Simulation summary

Calculations on the (111) surface of L12 TiIr3 (Pm-3m) (11.1 Å film) with PBEsol+DMFT yield an electronic heat capacity coefficient γ of 9.724 mJ/(mol K²). Calculations on VHf3N (Cmcm) with PBEsol+DMFT yield an electronic heat capacity coefficient γ of 22.775 mJ/(mol K²). With PBEsol+DMFT, we obtain for RuCoP2 (P21/m) an electronic heat capacity coefficient γ of 2.840 mJ/(mol K²). Calculations on CoNi7 (Fm-3m) (-0.5% biaxial strain in the (001) plane) with PBEsol+DMFT yield an electronic heat capacity coefficient γ of 175.76 mJ/(mol K²). With PBEsol+DMFT, we obtain for NiCoBaSb2 (I-4m2) an electronic heat capacity coefficient γ of 22.230 mJ/(mol K²). With PBEsol+DMFT, we obtain for ZnNi2Sb (Fm-3m) an electronic heat capacity coefficient γ of 3.528 mJ/(mol K²). With PBEsol+DMFT, we obtain for Ag6Ti2HfMg3 (Cmmm) an electronic heat capacity coefficient γ of 38.71 mJ/(mol K²). With PBEsol+DMFT, we obtain for the (010) surface of BaVS3 (barium vanadium sulfide) (Cmc21) (5.7 Å thick film) an electronic heat capacity coefficient γ of 29.225 mJ/(mol K²). With PBEsol+DMFT, we obtain for NiPt (R-3m) an electronic heat capacity coefficient γ of 23.54 mJ/(mol K²). Experimentally, Pt0.5Ni0.5 (alloy, disordered fcc, Fm-3m) has a Sommerfeld coefficient of 12.81 mJ/(mol K²) (polycrystal, disordered, low-temperature specific heat). Calculations on CaMgCo2Si2 (P-3m1) (at 3 GPa) with PBEsol+DMFT yield an electronic heat capacity coefficient γ of 17.478 mJ/(mol K²). Calculations on CoTi3S6 (R-3) with PBEsol+DMFT yield an electronic heat capacity coefficient γ of 46.75 mJ/(mol K²). In the lab, Co0.3333TiS2 (alloy) shows a Sommerfeld coefficient of 30 mJ/(mol K²). With PBEsol+DMFT, we obtain for Pd2SmLiP2 (P-3m1) (in the unit cell of LiSmCu2P2) an electronic heat capacity coefficient γ of 8.196 mJ/(mol K²). Calculations on Co2Zr3Mg (P4/mmm) with PBEsol+DMFT yield an electronic heat capacity coefficient γ of 20.688 mJ/(mol K²). With PBEsol+DMFT, we obtain for Ni4AgS8 (F-43m) an electronic heat capacity coefficient γ of 18.50 mJ/(mol K²). Calculations on CoAl6Ge2 (P-6) with PBEsol+DMFT yield an electronic heat capacity coefficient γ of 6.183 mJ/(mol K²). With PBEsol+DMFT, we obtain for A15 PtNb3 (Pm-3n) an electronic heat capacity coefficient γ of 17.236 mJ/(mol K²).